Calculated properties

[HSE06] rutile SnO₂, pair made of Zn on the Sn site and Nb on the Sn site: binding energy (positive if they attract) (Nb_Sn(+1) + Zn_Sn(0) → Nb_Sn–Zn_Sn(+1)) = 0.56 eV, binding energy (positive if they attract) (Nb_Sn(+1) + Zn_Sn(-1) → Nb_Sn–Zn_Sn(0)) = 1.13 eV, binding energy (positive if they attract) (Nb_Sn(+1) + Zn_Sn(-2) → Nb_Sn–Zn_Sn(-1)) = 1.47 eV
[r2SCAN] Sc6IrSb2 [P-62m]: calculated band gap with spin-orbit coupling = 0.00 eV
[HSE06] SrGeO4H2 [I-42d]: calculated least direct gap = 6.25 eV, calculated band gap with spin-orbit coupling = 6.17 eV
[r2SCAN with spin–orbit coupling] AsPO5 [C2/c], electrons: Seebeck coefficient at 300 K (doping 1e+18 per cm³) = -464 μV/K, Seebeck coefficient at 300 K (doping 1e+19 per cm³) = -269 μV/K, Seebeck coefficient at 300 K (doping 1e+20 per cm³) = -105 μV/K, Seebeck coefficient at 300 K (doping 1e+21 per cm³) = -30 μV/K
[r2SCAN] Rh₃Ir₂Pt₃ [Immm, #71]: permittivity at 633 nm (ε1) = -31, permittivity at 633 nm (ε2) = 29
[r2SCAN+U] ZnCoF6 [R-3], at 300 K: cubic forces at classical thermal displacements percent of harmonic = 18, four phonon percent of heat carrying phonons scattering = 9, tunnelling percent of conductivity = 5
[r2SCAN] Ti4CrSb2 [I4/mcm]: mean Bader charge (Ti) = 1.10 e, mean Bader charge (Cr) = -1.67 e, mean Bader charge (Sb) = -1.36 e
[r2SCAN] SrNiGa [P4/nmm, #129]: energy of formation = -0.37 eV per atom
[r2SCAN] SmPO₄ [P6₄22, #181], absolute temperature 300 K: cubic forces at classical thermal displacements percent of harmonic = 12, four phonon percent of heat carrying phonons scattering = 8, tunnelling percent of conductivity = 5
[r2SCAN] CaFe2O4-type BaLa₂O₄: energy of formation = -3.43 eV per atom
[r2SCAN+rVV10] SnS [I4/m, #87]: electrons per atom (filled shells, Sn 5s) = 1.8, band centre from the valence band top (filled shells, Sn 5s) = -5.64 eV, electrons per atom (filled shells, Sn 5p) = 1.8, electrons per atom (filled shells, S 3p) = 4.6, band centre from the valence band top (filled shells, S 3p) = -3.02 eV
[r2SCAN+rVV10] Cmc2₁ MoP₂(111)/Pm3̄m YPd₃(110): work of separation = 2.98 J/m², shortest distance across = 2.22 Å, contact potential = 0.40 eV